Calculated properties

Ba3Lu2Y2O9 (space group #146), temperature: 300 by HSE06 → HSE06 lattice thermal conductivity κ_lat in the c direction at 300 K from the phonon Boltzmann equation 1.72 W/(m·K)
wolframite-type scandium tantalate, temperature: 300 by HSE06 → HSE06 lattice thermal conductivity κ_lat in the c direction at 300 K from the phonon Boltzmann equation 12.04 W/(m·K)
TiGeO4 (space group #65), temperature: 300 by HSE06 → HSE06 lattice thermal conductivity κ_lat in the c direction at 300 K from the phonon Boltzmann equation 26.87 W/(m·K)
stannite CuZn2GaSe4 (space group #121), temperature: 300 by HSE06 → HSE06 lattice thermal conductivity κ_lat in the c direction at 300 K from the phonon Boltzmann equation 9.23 W/(m·K)
Y2BeO4 (space group Pnma), temperature: 300 by HSE06 → HSE06 lattice thermal conductivity κ_lat in the c direction at 300 K from the phonon Boltzmann equation 3.64 W/(m·K)
GaSiO3 (space group #162), temperature: 300 by HSE06 → HSE06 lattice thermal conductivity κ_lat in the c direction at 300 K from the phonon Boltzmann equation 30.78 W/(m·K)